DFT results

tetragonal Sr2BaCd (space group P4mm) by SevenNet-0 (machine-learned potential) => volume of the unit cell (Z = 1) 185.6 Å³
cubic Ti2MoNi (space group Fm-3m) by DFT (r2SCAN) => volume of the unit cell (Z = 4) 230.9 Å³, volume per atom 14.43 Å³
rhombohedral Ca2Mg4Zn (space group R-3m) by DFT-PBEsol => volume of the unit cell (hexagonal axes, Z = 3) 520.5 Å³
Ti2Ir (space group I4/mmm) by PET-OMat-S (machine-learned potential) => volume of the unit cell (6 atoms) 92.83 Å³
trigonal CsFeUO5 (space group P-3m1) by r2SCAN+U => volume of the unit cell 291.8 Å³, number of formula units Z 2
La2Ir3ZnGa4 (space group P-4m2) by DFT (r2SCAN) => volume of the unit cell 190.9 Å³, number of atoms in the cell 10
Hg4SSe2Te (space group P4mm) by DFT (r2SCAN) => volume of the unit cell (8 atoms) 196.3 Å³
orthorhombic BaCaCdPAs (space group Cmc21) by PET-OMAD-S (machine-learned potential) => volume of the unit cell 531.8 Å³, number of formula units Z 4
tetragonal Al2CS (space group I-42d) by HSEsol => volume of the unit cell 239.5 Å³, number of atoms in the cell 16, volume per atom 14.97 Å³
monoclinic HgIn2PbBr4 (space group C2/m) by DFT (LDA) (remark: doubtful: it relaxed to a cell whose proportions differ from the given one's by over 8%) => volume of the unit cell 460.2 Å³, number of formula units Z 2, volume per atom 28.76 Å³
phenacite-type germanium nitride by r2SCAN+D3(BJ)-ATM => volume of the unit cell (14 atoms) 171.7 Å³
scheelite-type lead molybdate by r2SCAN, at 300 K with vibrations => volume of the unit cell (24 atoms) 365.8 Å³
triclinic Y2Th5O13 (space group P1) by DFT (r2SCAN) => volume of the unit cell (Z = 1) 299.8 Å³, volume per atom 14.99 Å³
Y2GeMoS8 (space group I-4m2) by SevenNet-0 (machine-learned potential) => volume of the unit cell 606.5 Å³, number of formula units Z 2
monoclinic Na3AcPu2S6 (space group C2/m) by DFT (r2SCAN) => volume of the unit cell 602.6 Å³, number of formula units Z 2
tetragonal Li5PTe (space group P4/mmm) by DFT (r2SCAN) => volume of the unit cell (7 atoms) 121.4 Å³